DFT results

We ran DFT (r2SCAN) on Ga3Rh2Ca in No. 63 and found that its mean atomic volume is 18 Å³ per atom.